At the DFT-PBEsol level, FeB-type TiSi (space group Pnma, #62) ((001) biaxial strain, ε = -0.5%) shows a minimum optical phonon frequency ω_min at the Γ point (imaginary modes negative) of 170.7 cm^-1. At the DFT-r2SCAN level, Pd15ZnBi4 (space group P4/mmm, #123) shows a CIELAB lightness L* of 85, a redness (a*) of 0.00, a CIELAB yellow-blue coordinate b* of 2 and a metric chroma C*ab of 2. At the DFT-r2SCAN level, BaSrPdPt (space group Amm2, #38) shows an average Bader volume of Ba of 27.8 Å³, an average Bader volume of Sr of 20.6 Å³, an average Bader volume of Pd of 30.4 Å³ and an average Bader volume of Pt of 34.5 Å³. At the DFT-PBEsol level, ordered Ga0.5Al0.5N (space group P4/mmm, #123) (ε_biax = +2% in the (100) plane, all other strains zero) shows an E_strained − E_unstrained of 12.86 meV per atom and a half-trace of the in-plane stress tensor (compression negative) of 11.75 GPa. According to DFT-HSE06, the filled skutterudite ThRu4P12 (110) surface (half a plane of P termination above Ru2P2, from the bulk band edges) has a surface electron affinity (EA) of 4.2 eV. At the DFT-r2SCAN level, LaMg2GaSi (space group I4mm, #107) shows a Vzz(La) of 6.12 ×10²¹ V/m², an EFG asymmetry (La) of 0.00, a magnitude of the La quadrupole coupling constant of 30.5 MHz, a highest nuclear quadrupole resonance frequency of lanthanum of 6.53 MHz, a Vzz(Mg) of -0.69 ×10²¹ V/m² and an EFG asymmetry (Mg) of 0.29. At the DFT-HSE06 level, HfTiSi (space group P4/nmm) (+2.4% uniaxial strain along [110]) shows a calculated energy band gap of 0.0 eV. According to r²SCAN + SOC, electrons as charge carriers in Sc2S3 (space group C2/m, #12) has a maximum PF/τ at 300 K of 12 ×10¹⁰ W/(m K² s), a maximum PF/τ at 600 K of 31 ×10¹⁰ W/(m K² s) and a maximum PF/τ at 900 K of 48 ×10¹⁰ W/(m K² s). According to DFT-r2SCAN, BaNiN3 (space group C2/m, #12) has a high-frequency dielectric constant ε∞ of 6.92, an ionic dielectric constant ε_ion of 4.58, an index of refraction (n) of 2.63, a Δn of 1.047, a normal-incidence reflectance below the band gap of 0.202 and an optical polarizability of 15.2 Å³ per formula unit. According to DFT-HSE06, a sheet of TaGaOCl4 (space group C2) (3 layers) has a surface ionization potential of 7.5 eV. At the HSE06 + SOC level, BiTeSe3 (space group P2_1/m, #11) shows an undoped conductivity-to-relaxation-time ratio in the third most conductive principal direction at 300 K of 21 ×10¹⁸ per Ω m s, an undoped conductivity-to-relaxation-time ratio in the third most conductive principal direction at 600 K of 20 ×10¹⁸ per Ω m s and an undoped conductivity-to-relaxation-time ratio in the third most conductive principal direction at 900 K of 19 ×10¹⁸ per Ω m s. At the r²SCAN+rVV10 level, AuSn3Te2 (space group I4/mmm) shows an Au 5d partial density of states at the Fermi level per eV per Au atom of 0.076, a Sn 5s partial density of states at the Fermi level per eV per Sn atom of 0.090, a Sn 5p partial density of states at the Fermi level per eV per Sn atom of 0.37, a Te 5s partial density of states at the Fermi level per eV per Te atom of 0.020 and a Te 5p partial density of states at the Fermi level per eV per Te atom of 0.24. According to SevenNet-0 (machine-learned potential), SrAl2O4 (space group Ama2, #40) (remark: without LO-TO splitting) has a highest optical phonon frequency at Γ of 896 cm^-1. At the DFT-r2SCAN level, RuRh4In5 (space group P4/mmm) shows a real dielectric function ε1(633 nm) of 0.54 and an absorptive part ε2 of the complex permittivity for 633 nm light of 17. According to r²SCAN+rVV10, CeTeCl (space group Pnma, #62) has an average Bader volume of Ce of 20.7 Å³, an average Bader volume of Te of 37.9 Å³ and an average Bader volume of Cl of 24.0 Å³. At the DFT-r2SCAN level, wurtz-kesterite Li2ZnSnSe4 shows an electron effective mass along a direction 4° from the reciprocal axis c* of 0.32 m_e, an electron effective mass along a direction 4° from [100] of 0.33 m_e and a b-axis electron effective mass of 0.48 m_e.